AgMn₅I₁₂ (space group C2/m); r²SCAN+U+rVV10; E above hull: 14 meV/atom; electronic density of states at the Fermi level N(EF): 0.31 per eV per atom; unenhanced Sommerfeld coefficient γ: 13.0 mJ/(mol K²); density ρ: 5.21 g/cm^3; E_form (SOC): -0.708 eV/atom
Na₃Ni₂PtO₆ (space group C2/m); r²SCAN+U; E above hull: 0.0 meV/atom; electronic density of states at the Fermi level N(EF): 0.55 per eV per atom; unenhanced Sommerfeld coefficient γ: 15.6 mJ/(mol K²); density ρ: 6.29 g/cm^3; E_form (SOC): -1.392 eV/atom
BaCaAgZn (space group Amm2); r2SCAN meta-GGA; E above hull: 49 meV/atom; cohesive energy of the solid: 2.33 eV/atom; electronic density of states at the Fermi level N(EF): 0.71 per eV per atom; unenhanced Sommerfeld coefficient γ: 6.68 mJ/(mol K²); density ρ: 4.56 g/cm^3
Ca₅Pt₃ (space group I4/mcm); r2SCAN meta-GGA; E above hull: 7 meV/atom; cohesive energy of the solid: 4.30 eV/atom; electronic density of states at the Fermi level N(EF): 0.40 per eV per atom; unenhanced Sommerfeld coefficient γ: 7.52 mJ/(mol K²); density ρ: 6.46 g/cm^3; E_form (SOC): -0.827 eV/atom
MgZn₆Ga₁₂ (space group R3̄); r2SCAN meta-GGA; E above hull: 92 meV/atom; cohesive energy of the solid: 2.28 eV/atom; electronic density of states at the Fermi level N(EF): 0.31 per eV per atom; unenhanced Sommerfeld coefficient γ: 13.9 mJ/(mol K²); density ρ: 6.15 g/cm^3
Mn4FeGe (space group Cmmm); r2SCAN meta-GGA; E above hull: 26 meV/atom; cohesive energy of the solid: 3.66 eV/atom; electronic density of states at the Fermi level N(EF): 0.57 per eV per atom; unenhanced Sommerfeld coefficient γ: 8.10 mJ/(mol K²); density ρ: 7.22 g/cm^3
Sr₂Ge₃Si (space group Fmmm); r2SCAN meta-GGA; E above hull: 85 meV/atom; cohesive energy of the solid: 3.77 eV/atom; electronic density of states at the Fermi level N(EF): 0.36 per eV per atom; unenhanced Sommerfeld coefficient γ: 5.04 mJ/(mol K²); density ρ: 4.61 g/cm^3
Ag₂Au₃Zn₃ (space group Immm); r2SCAN meta-GGA; E above hull: 29 meV/atom; cohesive energy of the solid: 2.71 eV/atom; electronic density of states at the Fermi level N(EF): 0.27 per eV per atom; unenhanced Sommerfeld coefficient γ: 5.12 mJ/(mol K²); density ρ: 12.98 g/cm^3; E_form (SOC): -0.163 eV/atom
Ba₃LaHf₂O₉ (space group P3̄m1); r2SCAN meta-GGA; E above hull: 118 meV/atom; cohesive energy of the solid: 6.55 eV/atom; electronic density of states at the Fermi level N(EF): 0.61 per eV per atom; unenhanced Sommerfeld coefficient γ: 21.8 mJ/(mol K²); density ρ: 7.17 g/cm^3; E_form (SOC): -3.331 eV/atom
Zr₂RuAl₃ (space group R3̄m); r2SCAN meta-GGA; E above hull: 24 meV/atom; cohesive energy of the solid: 5.41 eV/atom; electronic density of states at the Fermi level N(EF): 0.84 per eV per atom; unenhanced Sommerfeld coefficient γ: 11.94 mJ/(mol K²); density ρ: 5.91 g/cm^3
Ti₂Ta₄Ge₃C₃ (space group C2/c); r2SCAN meta-GGA; E above hull: 0.0 meV/atom; cohesive energy of the solid: 6.97 eV/atom; electronic density of states at the Fermi level N(EF): 0.51 per eV per atom; unenhanced Sommerfeld coefficient γ: 14.5 mJ/(mol K²); density ρ: 10.75 g/cm^3; E_form (SOC): -0.664 eV/atom
LiThPt₂Ga₂ (space group P3̄m1); r2SCAN meta-GGA; E above hull: 0.0 meV/atom; cohesive energy of the solid: 5.07 eV/atom; electronic density of states at the Fermi level N(EF): 0.50 per eV per atom; unenhanced Sommerfeld coefficient γ: 7.14 mJ/(mol K²); density ρ: 11.59 g/cm^3; E_form (SOC): -0.975 eV/atom
Ti₆Ir₅Pt (space group C2/m); r2SCAN meta-GGA; E above hull: 23 meV/atom; cohesive energy of the solid: 6.73 eV/atom; electronic density of states at the Fermi level N(EF): 0.58 per eV per atom; unenhanced Sommerfeld coefficient γ: 16.4 mJ/(mol K²); density ρ: 13.36 g/cm^3; E_form (SOC): -0.935 eV/atom
Np₂AmO₆ (space group P3̄m1); r2SCAN meta-GGA; E above hull: 4 meV/atom; cohesive energy of the solid: 6.63 eV/atom; electronic density of states at the Fermi level N(EF): 0.82 per eV per atom; unenhanced Sommerfeld coefficient γ: 17.37 mJ/(mol K²); density ρ: 11.39 g/cm^3; E_form (SOC): -3.550 eV/atom
HfRhIrZn (space group F4̄3m); r2SCAN meta-GGA; E above hull: 0.0 meV/atom; cohesive energy of the solid: 5.96 eV/atom; electronic density of states at the Fermi level N(EF): 0.11 per eV per atom; unenhanced Sommerfeld coefficient γ: 1.04 mJ/(mol K²); density ρ: 14.66 g/cm^3; E_form (SOC): -0.855 eV/atom
La₂Al₂Si (space group Cmcm); r2SCAN meta-GGA; E above hull: 3 meV/atom; cohesive energy of the solid: 4.61 eV/atom; electronic density of states at the Fermi level N(EF): 0.40 per eV per atom; unenhanced Sommerfeld coefficient γ: 4.70 mJ/(mol K²); density ρ: 4.67 g/cm^3